First-principles data

Q: What does r2SCAN meta-GGA give for PbTi2O6 (space group C2/m) (at 300 K)?
A: The 50% thermal conductivity accumulation frequency at 100 nm grain size is 106 cm⁻¹ and the 90% thermal conductivity accumulation frequency at 100 nm grain size is 400 cm⁻¹.

Task: estimate the r2SCAN+U result for WFe₂Ba₃O₉ (space group P3̄m1) (600 K).
Answer: 50% thermal conductivity accumulation frequency at 100 nm grain size 75 cm⁻¹ and 90% thermal conductivity accumulation frequency at 100 nm grain size 323 cm⁻¹

Task: estimate the r2SCAN+rVV10 result for LuO₂H₂Cl (space group P2₁/m) (300 K).
Answer: 50% thermal conductivity accumulation frequency at 100 nm grain size 73 cm⁻¹

Q: What does r2SCAN meta-GGA give for ScLiP₂O₇ (space group P2₁) (300 K)?
A: The 50% thermal conductivity accumulation frequency at 100 nm grain size is 69 cm⁻¹ and the 90% thermal conductivity accumulation frequency at 100 nm grain size is 238 cm⁻¹.

Q: What does r2SCAN+rVV10 give for CaSnS2 (space group P21/m) (at 300 K)?
A: The 50% thermal conductivity accumulation frequency at 100 nm grain size is 106 cm⁻¹ and the 90% thermal conductivity accumulation frequency at 100 nm grain size is 216 cm⁻¹.

Task: estimate the r2SCAN meta-GGA result for NbSr₂N₃ (space group C2/c) (600 K).
Answer: 50% thermal conductivity accumulation frequency at 100 nm grain size 58 cm⁻¹ and 90% thermal conductivity accumulation frequency at 100 nm grain size 313 cm⁻¹

Task: estimate the r2SCAN meta-GGA result for SrPb2O2Se (space group P21/m) (at 600 K).
Answer: 50% thermal conductivity accumulation frequency at 100 nm grain size 46 cm⁻¹ and 90% thermal conductivity accumulation frequency at 100 nm grain size 454 cm⁻¹

Task: estimate the r2SCAN+rVV10 result for BiGeTe3 (space group C2/m) (at 300 K).
Answer: 50% thermal conductivity accumulation frequency at 100 nm grain size 39 cm⁻¹ and 90% thermal conductivity accumulation frequency at 100 nm grain size 114 cm⁻¹